[r²SCAN+rVV10] monolayer MoSe2 on Os(0001): W_ad (unrelaxed) = 1.366 J/m2, interlayer distance = 2.463 Å, contact work function = 5.456 eV, ΔE_vac on adding the sheet = -0.858 eV
[r²SCAN+rVV10] 1L-α-In₂Se₃ (octahedral In down) in contact with Al (111): W_ad (unrelaxed) = 0.782 J/m2, interlayer distance = 2.58 Å, contact work function = 4.08 eV
[r²SCAN+rVV10] 1L-GaS in contact with Zn (0001): W_ad (unrelaxed) = 0.309 J/m2, interlayer distance = 3.385 Å, contact work function = 4.312 eV, ΔE_vac on adding the sheet = -0.121 eV
[r²SCAN+rVV10] 1L-arsenene in contact with Ag (111): W_ad (unrelaxed) = 0.817 J/m2, interlayer distance = 2.58 Å, contact work function = 4.56 eV, ΔE_vac on adding the sheet = -0.425 eV
[r²SCAN+rVV10] 1L-MoSe₂ in contact with PtTe₂: W_ad (unrelaxed) = 0.289 J/m2, interlayer distance = 3.508 Å, contact work function = 4.419 eV, ΔE_vac on adding the sheet = 0.032 eV
[r²SCAN+rVV10] monolayer PtS2 on PdTe2: W_ad (unrelaxed) = 0.280 J/m2, interlayer distance = 3.27 Å, contact work function = 4.79 eV, ΔE_vac on adding the sheet = 0.243 eV
[r²SCAN+rVV10] monolayer SnO on Rh(110): W_ad (unrelaxed) = 2.317 J/m2, interlayer distance = 1.801 Å, contact work function = 4.545 eV
[r²SCAN+rVV10] 1L-GaS in contact with NiAl (110): W_ad (unrelaxed) = 0.269 J/m2, interlayer distance = 3.64 Å, contact work function = 4.86 eV, ΔE_vac on adding the sheet = -0.213 eV